Zr8Co2NiPd intermetallic (P422); GGA-PBEsol; cell volume: 217.1 Å³; number of atoms in the cell: 12; volume per atom: 18.09 Å³
RbNaSe (rubidium sodium selenide) (F-43m); SCAN; cell volume: 427.7 Å³; number of atoms in the cell: 12
Ti2FePt3 intermetallic (R-3m); MACE-MPA-0 (machine-learned potential); volume of the unit cell (hexagonal axes): 284.5 Å³; number of formula units Z: 3
KNaRhH5 (potassium sodium rhodium hydride) (Cm); r²SCAN; unit-cell volume: 425.9 Å³; number of formula units Z: 4
3R-TaS2; vdW-DF-cx; volume of the unit cell (hexagonal axes): 171.0 Å³; number of atoms in the cell: 9; volume per atom: 19.00 Å³
Al3BO6 (Pmn21); HSE; unit cell volume: 167.0 Å³; number of formula units Z: 2
rock-salt SiC (Fm-3m); PBE+D3; volume of the conventional unit cell: 65.73 Å³; number of formula units Z: 4
Mo3WS8 (Imm2); optB88-vdW; unit cell volume: 444.1 Å³; number of formula units Z: 2; volume per atom: 18.50 Å³
MgCoC (magnesium cobalt carbide) (P3m1); r²SCAN; unit-cell volume (Z = 24): 978.5 Å³
LiPd2Cu9 intermetallic (P-3m1); r²SCAN; unit cell volume (Z = 1): 146.1 Å³; volume per atom: 12.18 Å³
Rb2CrVF10 (Pmc21); PBE+U; volume of the conventional unit cell: 474.9 Å³; number of atoms in the cell: 28
Zr2InZn (P4/mmm); PET-OMAD-S (machine-learned potential); conventional cell volume: 77.88 Å³; number of formula units Z: 1
AlB2-type ZrB2 (P6/mmm); GGA-PBEsol; unit cell volume (3 atoms): 30.23 Å³
Rh (Fm-3m); GFN1-xTB (tight binding); unit cell volume (4 atoms): 56.95 Å³
RbK2Sc9Te12 (rubidium potassium scandium telluride) (C2/m); r2SCAN+rVV10; cell volume: 1390 Å³; number of formula units Z: 2
TaNi5PdAl intermetallic (P4/mmm); GGA-PBEsol; unit cell volume: 95.80 Å³; number of formula units Z: 1; volume per atom: 11.97 Å³
BiNaSiS4 (P21/c); r²SCAN; unit cell volume: 682.6 Å³; number of formula units Z: 4
Cs2Hg2ZnSnSb4 (P42/mcm); HSE; unit cell volume (Z = 2): 701.6 Å³; volume per atom: 35.08 Å³
MgZnGe2O6 (R3); r²SCAN; conventional cell volume (hexagonal axes): 293.5 Å³; number of formula units Z: 3
In5N2As3 (I-4m2); r²SCAN; volume of the conventional unit cell: 448.4 Å³; number of atoms in the cell: 20
Ac3Na3Se2S4 (P-3m1); r²SCAN; conventional cell volume (12 atoms): 341.8 Å³
Ag3PO4 (P-43m); optPBE-vdW; unit cell volume: 119.2 Å³; number of formula units Z: 1
ikunolite (Bi4S3) (R-3m); r2SCAN+D4; cell volume (hexagonal axes, 21 atoms): 606.3 Å³; volume per atom: 28.87 Å³
HfZr2 intermetallic (P6/mmm); vdW-DF3-opt2; conventional cell volume (Z = 1): 66.12 Å³
2H-SnS2; LDA; unit cell volume: 64.24 Å³; number of formula units Z: 1
K2C3O7 (P21); r²SCAN; volume of the unit cell: 359.5 Å³; number of atoms in the cell: 24
LaZr4Ru3Sn (P4/nmm); r²SCAN; cell volume (18 atoms): 386.8 Å³
Ca10CuAg intermetallic (I4/mmm); r2SCAN+rVV10; unit-cell volume (Z = 2): 855.7 Å³; volume per atom: 35.66 Å³
Hf2AgN (hafnium silver nitride) (Cmcm); r²SCAN; unit cell volume (Z = 4): 250.4 Å³
ThUN2 (thorium uranium nitride) (R-3m); GGA-PBE; cell volume (hexagonal axes): 189.4 Å³; number of formula units Z: 3; volume per atom: 15.78 Å³
CoNi2Al intermetallic (P4/mmm); LDA; cell volume: 42.18 Å³; number of atoms in the cell: 4; volume per atom: 10.54 Å³
K3Tl2InI6 (potassium thallium indium iodide) (Cm); BEEF-vdW; cell volume: 1149 Å³; number of formula units Z: 2